Calculations on Al2SbP (P-4m2) with PBE+D3(BJ) yield a ΔH_mix relative to AlP (F-43m) and AlSb (F-43m) of 74.87 meV atom⁻¹.
Calculations on ordered AlSb0.25P0.75 (P-43m, No. 215) with GGA-PBE (remark: doubtful: it includes the strain energy of another functional's geometry) yield a ΔH_mix relative to AlP (F-43m) and AlSb (F-43m) of 62.38 meV atom⁻¹.